We ran r²SCAN on B6Mo2Y (space group Immm) and found that its bulk modulus is 243 GPa.

We ran GGA-PBEsol on Fe3Hf4Ir (space group P4/mmm) and found that its bulk modulus is 192 GPa.

We ran GGA-PBEsol on As2CaCr2 (space group P-3m1) (remark: not the ground state) and found that its bulk modulus is 57 GPa.

When Co15CuS32ThZn7 (space group R3m) is calculated with r²SCAN, the bulk modulus is 111 GPa.

When HfPt2Se6 (space group R-3) is calculated with rVV10, the bulk modulus is 37 GPa.

When Ir2La2Zn (space group Immm) is calculated with r²SCAN, the bulk modulus is 108 GPa.

When MoNi6Sb (space group Pmm2) is calculated with r²SCAN, the bulk modulus is 219 GPa.

We ran r²SCAN on AgCa2Pd (space group P2_1/m) and found that its bulk modulus is 46 GPa.